Simulation summary

formula	method	remark	result
fcc Ag(110)/orthorhombic Bi2TeO5(100) junction	r²SCAN+rVV10	this method failed a lab check: work of separation	work of separation per unit area 0.629 J m⁻²
Ir(001)–MoB2(01−12) (rhombohedral MoB2 structure) interface	r²SCAN+rVV10	-	interface separation energy 5.15 J m⁻²; work of adhesion (lesser of the work of separation and twice the metal surface energy) 5.15 J m⁻²; angle of contact 63 °; equilibrium interfacial distance d0 1.73 angstrom
tetragonal Mo5Si3(110)/fcc Al(111) junction	r²SCAN+rVV10	-	work of separation per unit area 3.53 J m⁻²; shortest film–substrate distance 2.60 angstrom; work function difference (Mo5Si3 minus Al) 0.380 eV
orthorhombic Cu2GeTe3(010)/cubic MgSe(100) junction	r²SCAN+rVV10	this method failed a lab check: work of separation	work of separation per unit area 0.264 J m⁻²
tetragonal ZrO2(100)/cubic CdSe(110) junction	r²SCAN+rVV10	-	work of separation per unit area 0.70 J m⁻²; shortest film–substrate distance 2.23 angstrom; interface dipole potential step ΔV -1.85 eV
tetragonal Bi2OS2(001)/tetragonal BaMoO4(001) junction	r²SCAN+rVV10	-	work of separation per unit area 0.534 J m⁻²; shortest film–substrate distance 2.83 angstrom; interface dipole potential step ΔV 0.206 eV
F-43m CdTe(100) on F-43m AgI(100), fit 2	r²SCAN+rVV10	-	work of separation per unit interface area 0.99 J m⁻²; shortest cross-interface distance d_min 2.72 angstrom; interfacial dipole shift -0.37 eV
orthorhombic Ag3Sn(001)/rutile RuO2(110) junction	r²SCAN+rVV10	-	work of separation per unit area 1.53 J m⁻²; shortest film–substrate distance 2.15 angstrom; work function difference (Ag3Sn minus RuO2) -1.09 eV
rhombohedral NaHoS2(10-14)/cubic NaCl(100) junction	r²SCAN+rVV10	-	work of separation per unit area 0.771 J m⁻²; shortest film–substrate distance 2.76 angstrom; interface dipole potential step ΔV 0.817 eV
tetragonal Pr2O2Te(101)/cubic GaAs(111)B junction, fit 2	r²SCAN+rVV10	-	work of separation per unit area 1.25 J m⁻²; shortest film–substrate distance 1.89 angstrom; interface dipole potential step ΔV -3.06 eV
tetragonal SrNb4O6(001)/rhombohedral RbSmSe2(11-20) junction	r²SCAN+rVV10	this method failed a lab check: work of separation	work of separation per unit area 0.778 J m⁻²
orthorhombic Pd2B(101)/monoclinic La2Si2O7(011) junction	r²SCAN+rVV10	this method failed a lab check: work of separation	work of separation per unit area 1.01 J m⁻²